formula & symmetry & method & result & expt. \\
\hline
LaCe₃O₄ & Pm-3m & r²SCAN+U & energy above hull 6 meV/atom; states at Fermi level 0.50 per eV per atom; unenhanced Sommerfeld coefficient 9.44 mJ/(mol K²); density 7.87 g/cm³ & - \\
TiPS & P4/nmm & PBEsol+DMFT & electronic heat capacity coefficient γ 4.422 mJ/(mol K²) & - \\
ScNbNi6 & Pmm2 & r²SCAN & energy above hull 31 meV/atom; cohesive energy 5.11 eV/atom; states at Fermi level 0.47 per eV per atom; unenhanced Sommerfeld coefficient 8.80 mJ/(mol K²); density 8.29 g/cm³ & - \\
ZrPt₂Ni & P4/mmm & PBEsol+DMFT & electronic heat capacity coefficient γ 2.928 mJ/(mol K²) & - \\
ScAlN2 & R-3m & PBEsol & lowest optical phonon at the zone centre (negative if imaginary) 167.2 cm⁻¹; mean linear thermal expansion coefficient at 300 K 7.849 10⁻⁶/K; thermal expansion coefficient across the c axis at 300 K 7.923 10⁻⁶/K; thermal expansion coefficient along the c axis at 300 K 7.700 10⁻⁶/K; mean Grüneisen parameter at 300 K 1.796; heat capacity at constant pressure at 300 K 72.32 J/(mol K) & - \\
Sr₂Pd₂In & C2/c & r²SCAN & energy above hull 0.0 meV/atom; cohesive energy 3.55 eV/atom; states at Fermi level 0.31 per eV per atom; unenhanced Sommerfeld coefficient 3.65 mJ/(mol K²); density 6.50 g/cm³ & - \\
VAg & Pmma & PBEsol+DMFT & electronic heat capacity coefficient γ 7.272 mJ/(mol K²) & - \\
Cd2SeTe & P3m1 & r²SCAN & entropy at 298.15 K 182.68 J/(mol K) & - \\
T-phase Mg₃Mn₂Al₁₈ & - & r²SCAN & energy above hull 0.0 meV/atom; cohesive energy 3.41 eV/atom; states at Fermi level 0.37 per eV per atom; unenhanced Sommerfeld coefficient 19.8 mJ/(mol K²); density 2.98 g/cm³ & - \\
Na2PuTiSe4 & P2/m & r²SCAN & energy above hull 40 meV/atom; cohesive energy 4.08 eV/atom; states at Fermi level 0.19 per eV per atom; unenhanced Sommerfeld coefficient 3.68 mJ/(mol K²); density 5.67 g/cm³; formation energy with spin-orbit coupling -1.558 eV/atom & - \\
ZrNb₃ & Cmcm & r²SCAN & energy above hull 80 meV/atom; cohesive energy 6.17 eV/atom; states at Fermi level 1.29 per eV per atom; unenhanced Sommerfeld coefficient 12.20 mJ/(mol K²); density 8.00 g/cm³ & Nb0.75Zr0.25 (alloy, Im-3m): Sommerfeld coefficient 9.55 mJ/(mol K²) (average of two published measurements) \\
Co₃GaAlIn₂ & C2/m & PBEsol+DMFT & electronic heat capacity coefficient γ 23.772 mJ/(mol K²) & - \\
PtNiGeSi & Pmn2₁ & PBEsol+DMFT & electronic heat capacity coefficient γ 3.136 mJ/(mol K²) & - \\
Sc₃BC₃ & P4/mmm & r²SCAN & energy above hull 0.0 meV/atom; cohesive energy 6.55 eV/atom; states at Fermi level 0.28 per eV per atom; unenhanced Sommerfeld coefficient 4.62 mJ/(mol K²); density 3.50 g/cm³ & - \\
Ba₃PtGa₂ & C2/c & r²SCAN & energy above hull 29 meV/atom; cohesive energy 3.54 eV/atom; states at Fermi level 0.44 per eV per atom; unenhanced Sommerfeld coefficient 6.24 mJ/(mol K²); density 6.21 g/cm³; formation energy with spin-orbit coupling -0.614 eV/atom & - \\
Ba₂NiIn & Cm & r²SCAN+rVV10 & energy above hull 150 meV/atom; cohesive energy 3.18 eV/atom; states at Fermi level 0.84 per eV per atom; unenhanced Sommerfeld coefficient 7.92 mJ/(mol K²); density 4.78 g/cm³ & - \\
W₂MoCr & Fm-3m & r²SCAN & lowest optical phonon at the zone centre (negative if imaginary) 167.8 cm⁻¹; mean linear thermal expansion coefficient at 300 K 4.968 10⁻⁶/K; mean Grüneisen parameter at 300 K 1.681; heat capacity at constant pressure at 300 K 93.88 J/(mol K); entropy at 298.15 K 114.96 J/(mol K) & - \\
Bi₂InTe₄ & R-3m & r²SCAN+rVV10, harmonic & ratio of the lowest phonon gap's upper edge to its lower (1 if there is no gap) by r2SCAN 1; zero-point energy by r2SCAN 14.8 meV per atom; vibrational entropy at 298 K by r2SCAN 357.7 J/(mol K) & - \\
Mg₈Ag₆Sn & R-3 & r²SCAN & energy above hull 115 meV/atom; cohesive energy 2.38 eV/atom; states at Fermi level 0.36 per eV per atom; unenhanced Sommerfeld coefficient 12.6 mJ/(mol K²); density 5.07 g/cm³; formation energy with spin-orbit coupling -0.107 eV/atom & - \\
Sc₃As₂ & Pnma & r²SCAN & energy above hull 9 meV/atom; cohesive energy 4.88 eV/atom; states at Fermi level 0.64 per eV per atom; unenhanced Sommerfeld coefficient 7.55 mJ/(mol K²); density 4.60 g/cm³ & - \\
sodium thioantimonite (Na3SbS3) & P2₁3 & r²SCAN & vibrational entropy (50 K) 32.2 J/(mol K); vibrational entropy (100 K) 94.5 J/(mol K); vibrational entropy (200 K) 190.4 J/(mol K); vibrational entropy (298 K) 254.1 J/(mol K); vibrational entropy (600 K) 372.4 J/(mol K); vibrational entropy (1000 K) 460.6 J/(mol K) & - \\
CaPd₅ & P6/mmm & r²SCAN, harmonic & ratio of the lowest phonon gap's upper edge to its lower (1 if there is no gap) by r2SCAN 1; zero-point energy by r2SCAN 25.4 meV per atom; vibrational entropy at 298 K by r2SCAN 232.8 J/(mol K) & - \\
CrPt₆Cu & Fm-3m & r²SCAN & energy above hull 19 meV/atom; cohesive energy 5.41 eV/atom; states at Fermi level 1.05 per eV per atom; unenhanced Sommerfeld coefficient 19.76 mJ/(mol K²); density 18.22 g/cm³; formation energy with spin-orbit coupling -0.211 eV/atom & - \\
tetragonal CrB & I41/amd & r²SCAN & energy above hull 0.0 meV/atom; cohesive energy 5.26 eV/atom; states at Fermi level 0.47 per eV per atom; unenhanced Sommerfeld coefficient 2.24 mJ/(mol K²); density 6.33 g/cm³ & density 6200 kg/m³ (tetragonal) \\